First-principles data

| formula | space group | method | result |
|---|---|---|---|
| Ca2Au3As | Fmmm, orthorhombic | r²SCAN | electrons per atom (filled shells, Au 5d) 9.8; band centre from the Fermi level (filled shells, Au 5d) -4.73 eV; electrons per atom (filled shells, As 4s) 1.8; band centre from the Fermi level (filled shells, As 4s) -11.11 eV; electrons per atom (filled shells, As 4p) 4.4; band centre from the Fermi level (filled shells, As 4p) -3.14 eV |
| Ca4Al5Si6 | Cmc21, orthorhombic | r²SCAN | electrons per atom (filled shells, Al 3p) 2.1; band centre from the Fermi level (filled shells, Al 3p) -4.82 eV; electrons per atom (filled shells, Si 3p) 3.5; band centre from the Fermi level (filled shells, Si 3p) -3.07 eV |
| LaCo3Ga2 | P6/mmm, hexagonal | r²SCAN | electrons per atom (filled shells, Ga 4s) 1.2; band centre from the Fermi level (filled shells, Ga 4s) -7.02 eV; electrons per atom (filled shells, Ga 4p) 2.4; band centre from the Fermi level (filled shells, Ga 4p) -3.26 eV |
| Bi4Sb2S9 | C2/c | r²SCAN+rVV10 | electrons per atom (filled shells, Bi 6s) 1.9; band centre from the valence band top (filled shells, Bi 6s) -10.16 eV; electrons per atom (filled shells, Bi 6p) 2.2; electrons per atom (filled shells, Sb 5s) 1.9; band centre from the valence band top (filled shells, Sb 5s) -8.00 eV; electrons per atom (filled shells, Sb 5p) 2.3 |
| SrAu2ZnGe | Imm2, orthorhombic | r²SCAN | electrons per atom (filled shells, Ge 4p) 3.7; band centre from the Fermi level (filled shells, Ge 4p) -3.05 eV |
| SrMnSbO6 | P312, trigonal | r²SCAN+U | electrons per atom (filled shells, Mn 3d) 4.7; band centre from the Fermi level (filled shells, Mn 3d) -3.66 eV; electrons per atom (filled shells, Sb 5s) 0.7; band centre from the Fermi level (filled shells, Sb 5s) -7.33 eV; electrons per atom (filled shells, Sb 5p) 1.0; band centre from the Fermi level (filled shells, Sb 5p) -4.16 eV |
| Sc4SnBiTe2 | P2/m | r²SCAN+rVV10 | electrons per atom (filled shells, Sc 3d) 1.8; band centre from the Fermi level (filled shells, Sc 3d) -2.55 eV; electrons per atom (filled shells, Sn 5s) 1.5; band centre from the Fermi level (filled shells, Sn 5s) -7.72 eV; electrons per atom (filled shells, Sn 5p) 3.4; band centre from the Fermi level (filled shells, Sn 5p) -2.09 eV |
| Sc2MgAl5 | Amm2, orthorhombic | r²SCAN | electrons per atom (filled shells, Sc 3d) 2.2; band centre from the Fermi level (filled shells, Sc 3d) -1.87 eV; electrons per atom (filled shells, Al 3p) 2.3; band centre from the Fermi level (filled shells, Al 3p) -3.36 eV |
| MnRhTeO6 | P-31c, trigonal | r²SCAN+U | electrons per atom (filled shells, Te 5p) 1.2; band centre from the Fermi level (filled shells, Te 5p) -6.72 eV; electrons per atom (filled shells, O 2p) 5.0; band centre from the Fermi level (filled shells, O 2p) -3.99 eV |
| Ca2TaN3 | Cmce | r²SCAN | electrons per atom (filled shells, Ta 5d) 2.9; band centre from the valence band top (filled shells, Ta 5d) -3.14 eV; electrons per atom (filled shells, N 2p) 4.4; band centre from the valence band top (filled shells, N 2p) -2.06 eV |
| Pd6AuIn | C2/m | r²SCAN | electrons per atom (filled shells, Pd 4d) 9.4; band centre from the Fermi level (filled shells, Pd 4d) -2.36 eV; electrons per atom (filled shells, Au 5d) 9.7; band centre from the Fermi level (filled shells, Au 5d) -4.06 eV; electrons per atom (filled shells, In 5s) 1.1; band centre from the Fermi level (filled shells, In 5s) -6.38 eV |
| Pd9Cu2Zn | P4/mmm, tetragonal | r²SCAN | electrons per atom (filled shells, Pd 4d) 9.4; band centre from the Fermi level (filled shells, Pd 4d) -2.66 eV; electrons per atom (filled shells, Cu 3d) 9.8; band centre from the Fermi level (filled shells, Cu 3d) -2.09 eV; electrons per atom (filled shells, Zn 3d) 10; band centre from the Fermi level (filled shells, Zn 3d) -7.02 eV |